First-principles data

r²SCAN+rVV10 predicts that RbLuFeS3 (rubidium lutetium iron sulfide) (space group P2_1/m, No. 11) has a unit cell volume of 301.9 Å³ and a number of atoms in the cell of 12.
r²SCAN gives PbSnSTe (space group Pmm2) a unit cell volume (Z = 1) of 124.8 Å³ and a volume per atom of 31.20 Å³.
r²SCAN+U predicts that brunogeierite (iron orthogermanate) has a cell volume (Z = 8) of 600.3 Å³.
r²SCAN gives NaCaLaCl6 (sodium calcium lanthanum chloride) (space group P3, No. 143) a unit cell volume of 213.1 Å³, a number of formula units Z of 1 and a volume per atom of 23.68 Å³.
PET-OMat-S+D3(BJ) (machine-learned potential) gives Ag3AsSe3 (space group R3c, No. 161) (remark: doubtful: it relaxed to a cell whose proportions differ from the given one's by over 8%) a cell volume V (hexagonal axes, 42 atoms) of 929.7 Å³.
r²SCAN gives Nb6VS8 (niobium vanadium sulfide) (space group P2/m, No. 10) a unit cell volume of 245.9 Å³ and a number of atoms in the cell of 15.
PBE gives intermetallic Fe4PtNi2 (space group R-3m, No. 166) a volume of the conventional unit cell (hexagonal axes) of 262.2 Å³, a number of atoms in the cell of 21 and a volume per atom of 12.49 Å³.
r²SCAN-L gives KCs3I4 (space group Cmmm) a unit cell volume of 868.5 Å³ and a number of formula units Z of 2.
MACE-MPA-0 (machine-learned potential) predicts that monoclinic KO3Cl has a unit cell volume of 191.4 Å³, a number of formula units Z of 2 and a volume per atom of 19.14 Å³.
MACE-MPA-0 (machine-learned potential) gives Lu3C2 (lutetium carbide) (space group P-3m1, No. 164) a cell volume (Z = 1) of 96.10 Å³.
r²SCAN+rVV10 gives La2ScSb3 (space group C2/m) a unit cell volume (Z = 4) of 756.5 Å³.
r²SCAN-L gives intermetallic Mg2PtZn (space group P6_3/mmc, No. 194) a unit cell volume of 141.8 Å³, a number of formula units Z of 2 and a volume per atom of 17.72 Å³.